Computed values

* GaNi3Y2Si4 (P-4m2, #115): DFT-r2SCAN unit cell volume (10 atoms) 152.0 Å³
* silver aluminium diselenide (P3m1, #156): DFT-r2SCAN unit cell volume (4 atoms) 85.61 Å³
* ZnSnPbSe3 (I4mm, #107): SevenNet-0 (machine-learned potential) unit cell volume 317.2 Å³, number of formula units Z 2
* BeCd3Se4 (R3m, #160): DFT-r2SCAN unit cell volume (hexagonal axes) 620.7 Å³, number of atoms in the cell 24, volume per atom 25.86 Å³
* InAu (P63/mmc, #194): PET-OMat-S (machine-learned potential) unit cell volume 94.24 Å³, number of formula units Z 2
* europium(III) tungstate (C2/c, #15): r²SCAN0 unit cell volume (Z = 4) 939.1 Å³, volume per atom 13.81 Å³
* ZnGeN2 (R3m): DFT-r2SCAN unit cell volume (hexagonal axes, Z = 3) 138.4 Å³
* Ga3Sc3YN7 (I4mm, #107): DFT-PBE unit cell volume 320.3 Å³, number of atoms in the cell 28, volume per atom 11.44 Å³
* TlLa2FeO6 (P21/c): r²SCAN+U unit cell volume (20 atoms) 274.8 Å³, volume per atom 13.74 Å³
* Al2GaSb3 (Imm2, #44): SevenNet-0+D3(BJ) (machine-learned potential) unit cell volume 349.1 Å³, number of atoms in the cell 12
* perovskite FeTiO3 (Pnma): r²SCAN+U unit cell volume (20 atoms) 203.2 Å³, volume per atom 10.16 Å³
* Ti2Hf4Ge3C3 (C2/c, #15): DFT-r2SCAN unit cell volume 718.6 Å³, number of atoms in the cell 48
* WNb2Mo3Co7 (R3m): MACE-MPA-0 (machine-learned potential) unit cell volume (hexagonal axes, 39 atoms) 510.3 Å³, volume per atom 13.09 Å³
* Ti5CN4 (R-3m, #166): DFT (LDA) unit cell volume (hexagonal axes) 276.8 Å³, number of atoms in the cell 30
* Ni8Zn7AgO16 (R-3m, #166): DFT-HSE06 unit cell volume (hexagonal axes, 96 atoms) 921.6 Å³
* CaCu2Ga (R-3m): PBEsol+D3(BJ) unit cell volume (hexagonal axes) 211.3 Å³, number of atoms in the cell 12
* BSbO4 (I41/amd, #141): DFT (LDA) unit cell volume (Z = 4) 214.1 Å³, volume per atom 8.919 Å³
* SrTl2O4 (Fd-3m, #227): DFT-r2SCAN unit cell volume 931.8 Å³, number of atoms in the cell 56
* PbSc2S4 (Pnma, #62): DFT-PBEsol unit cell volume 586.9 Å³, number of atoms in the cell 28, volume per atom 20.96 Å³
* KNiCl3 (Pm-3m): r²SCAN+rVV10 unit cell volume 108.3 Å³, number of formula units Z 1
* Nb3Ta3CN2 (P3m1, #156): MACE-MPA-0 (machine-learned potential) unit cell volume (9 atoms) 122.1 Å³
* half-Heusler hafnium nickel stannide (F-43m, #216): DFT-r2SCAN unit cell volume (Z = 4) 224.4 Å³
* ZrHf5Se8 (P1, #1): DFT-r2SCAN unit cell volume 307.7 Å³, number of formula units Z 1
* Ti5HfN6 (C2/m, #12): GFN1-xTB (tight binding) unit cell volume (24 atoms) 222.5 Å³, volume per atom 9.269 Å³
* platinum(IV) fluoride (Fdd2, #43): MACE-MPA-0 (machine-learned potential) unit cell volume (Z = 8) 564.0 Å³, volume per atom 14.10 Å³
* Sr2PtIn3Ga4 (P-4m2): PET-OMat-S (machine-learned potential) unit cell volume (10 atoms) 242.2 Å³, volume per atom 24.22 Å³
* HgZn2SeTe2 (I-4m2, #119): MACE-MPA-0 (machine-learned potential) unit cell volume 359.7 Å³, number of formula units Z 2
* zinc-blende gallium mononitride (F-43m, #216): MACE-MPA-0+D3(BJ) (machine-learned potential) unit cell volume (8 atoms) 91.28 Å³
* Ni3Sn-type AlLa3: PET-OMat-S (machine-learned potential) unit cell volume (8 atoms) 249.7 Å³
* Fe6NiO8 (P-1): PBE+U unit cell volume 158.4 Å³, number of formula units Z 1, volume per atom 10.56 Å³
* MoReS4 (P-6m2): optB88-vdW unit cell volume (6 atoms) 110.1 Å³, volume per atom 18.35 Å³
* BaTiN2 (P4/nmm): r²SCAN+rVV10 unit cell volume 126.2 Å³, number of formula units Z 2, volume per atom 15.78 Å³